DFT results

cubic V4Co4SiGe3 (space group P-43m, no. 215); HSE06; volume of the conventional unit cell 158.9 Å³; number of atoms in the cell 12
tetragonal Co3Pt2Cu3 (space group P4mm, no. 99); PET-OMat-S (machine-learned potential); cell volume V (Z = 1) 100.6 Å³; volume per atom 12.57 Å³
hexagonal TaAlB4 (space group P6/mmm, no. 191); HSE12s; volume of the unit cell (Z = 1) 52.38 Å³
monoclinic Sn2S3Se (space group P21/m, no. 11); PET-OMAD-S+D3(BJ) (machine-learned potential); unit cell volume 261.0 Å³; number of formula units Z 2; volume per atom 21.75 Å³
CuPTe2 (space group R-3m); WC; cell volume (hexagonal axes, 12 atoms) 256.3 Å³
powellite (calcium molybdenum oxide); r2SCAN+rVV10; unit-cell volume (24 atoms) 306.0 Å³
RbGa(SeO4)2 (space group P321); r2SCAN; unit cell volume 188.2 Å³; number of formula units Z 1
monoclinic CsRbZn2I6 (space group Cm, no. 8); SevenNet-l3i5 (machine-learned potential); unit cell volume (20 atoms) 1001 Å³
tetragonal Sc3Zr2N5 (space group I4/mmm, no. 139); r2SCAN; cell volume V 232.4 Å³; number of formula units Z 2
monoclinic SrSe3 (space group Pc, no. 7); r2SCAN+rVV10; volume of the conventional unit cell 226.0 Å³; number of formula units Z 2; volume per atom 28.25 Å³
tetragonal BaFeP (space group P4/nmm, no. 129); r2SCAN; cell volume V 148.6 Å³; number of atoms in the cell 6
Fe2AsI (space group R3m); rev-vdW-DF2 (remark: doubtful: the run may have ended in a false, metastable or unconverged electronic or spin state); volume of the conventional unit cell (hexagonal axes, Z = 3) 250.4 Å³
antifluorite dilithium telluride; optPBE-vdW; cell volume (12 atoms) 278.4 Å³; volume per atom 23.20 Å³
ScPO3 (space group R3m); MS1; volume of the unit cell (hexagonal axes) 218.6 Å³; number of formula units Z 3
La3Al2Ge2 (space group Immm); r2SCAN; unit cell volume 367.1 Å³; number of formula units Z 2
monoclinic SnPbCd2SeTe3 (space group Pm, no. 6); r2SCAN50+SOC; unit-cell volume 270.6 Å³; number of formula units Z 1